DFT results

CaV3O8 (C2/m) by HSE06, on the structure from r2SCAN+U, of the electrons alone, at long wavelengths → birefringence 0.206, refractive index 2.062
AgS2Sc (Pnma, #62) by r2SCANh, of the electrons alone, at long wavelengths → birefringence 0.101, refractive index 2.690
monoclinic perovskite BiO3Sc by HSE06, of the electrons alone, at long wavelengths → birefringence 0.091, refractive index 2.196
CdCu2S2Se2Si (C2, #5) by r2SCAN, of the electrons alone, at long wavelengths → birefringence 0.056, refractive index 2.747
BaO3Sr2 (P-3m1, #164) by r2SCAN0, of the electrons alone, at long wavelengths → birefringence 0.001, refractive index 1.831
In2MgO4 (Pnma, #62) by r2SCAN, of the electrons alone, at long wavelengths → birefringence 0.035, refractive index 2.043
AlNaO16Ti7 (Pmm2, #25) by B3LYP, of the electrons alone, at long wavelengths → birefringence 0.663, refractive index 1.943
Mg4TeSe2S (Pmn21) by r2SCANh, of the electrons alone, at long wavelengths → birefringence 0.031, refractive index 2.061
Mn3Na5O10Sb2 (P1, #1) by PBEsol+U, on the structure from r2SCAN+U, of the electrons alone, at long wavelengths → birefringence 0.172, refractive index 2.086
ordered Mg0.5Hg0.5Te (I-42d, #122) by r2SCANh, of the electrons alone, at long wavelengths → birefringence 0.024, refractive index 2.684
Al7CuH5LiO14 (R3m, #160) by r2SCAN, of the electrons alone, at long wavelengths → birefringence 0.030, refractive index 1.812
Hf2Lu2O7 (Ama2, #40) by HSE06, of the electrons alone, at long wavelengths → birefringence 0.042, refractive index 1.999